Calculated properties

formula  functional  remark  result
TiAl2 on AlGaAs2(110)  r2SCAN with HSE06 band edges  this method failed its lab check  n-SBH 0.66 eV; p-SBH 1.08 eV
tungsten diboride (0001)/magnesium titanate (0001)  r2SCAN+rVV10 with HSE06 band edges  this method failed a lab check: a barrier's change between two metals on one substrate  n-SBH 0.558 eV; p-SBH 4.71 eV
ScZn12 on 6H-SiC (000-1)  r2SCAN with HSE06 band edges  this method failed its lab check  n-SBH 2.37 eV; p-SBH 0.54 eV
Cr(110) on SrO(001) (rock salt structure)  r2SCAN+rVV10 with HSE06 band edges  -  n-SBH 1.93 eV
diyttrium carbide (0001)/rhombohedral molybdenum disulfide (0001)  r2SCAN+rVV10 with HSE06 band edges  this method failed a lab check: a barrier's change between two metals on one substrate  n-SBH 0.735 eV; p-SBH 0.676 eV
iridium oxide (110)/zirconium triselenide monolayer contact  r2SCAN+rVV10 with HSE06 band edges  the sheet didn't stay whole; this method failed a lab check: a barrier's change between two contacts, against spectra  n-SBH 0.391 eV; p-SBH 0.833 eV
Sc5Sn3 on zinc oxide (000-1)  r2SCAN with HSE06 band edges  this method failed its lab check  n-SBH -0.19 eV; p-SBH 2.69 eV
ZrIr3 (111)/magnesium stannide (111)  r2SCAN+rVV10 with HSE06 band edges  this method failed a lab check: a barrier's change between two metals on one substrate  n-SBH -0.0858 eV; p-SBH 0.127 eV